First-principles data

MnBa<sub>2</sub>TlO<sub>5</sub> (Ima2, orthorhombic) by r²SCAN+U => formation energy -2.19 eV per atom